DFT results

compound, space group, theory, result
RuW3Ni2Cu2Al8, "Fmmm, #69", r2SCAN meta-GGA, volume of the unit cell (64 atoms) 871.5 Å³
TiVNb2N2, Imm2, r²SCAN+SOC, volume of the unit cell (12 atoms) 153.8 Å³
sodium bismuth sulfide, "C2/c, #15", r²SCAN+rVV10, volume of the unit cell 745.9 Å³; number of atoms in the cell 32
FrLiHgS2, I-4m2, PET-MAD-S 1.6 (machine-learned potential), volume of the unit cell (Z = 2) 274.9 Å³
cubic antiperovskite Mg3PN, -, r²SCAN+rVV10, volume of the unit cell 70.90 Å³; number of formula units Z 1
Na2PdGa, "P63/mmc, #194", r2SCAN meta-GGA, volume of the unit cell 174.4 Å³; number of atoms in the cell 8; volume per atom 21.80 Å³
LAO, "P3m1, #156", DFT (PBEsol), volume of the unit cell (Z = 1) 64.98 Å³
stannic oxide, "P42/nmc, #137", PET-MAD-S 1.6 (machine-learned potential), volume of the unit cell (Z = 2) 68.61 Å³